First-principles data

| compound | symmetry | method | bulk resistivity times mean free path along the axis where the product is largest [×10⁻¹⁶ Ω m²] |
|---|---|---|---|
| Ni5Ga4Al | P4/mmm | r²SCAN | 8.24 |
| Cu2La2Si | Cmmm | r²SCAN | 21.6 |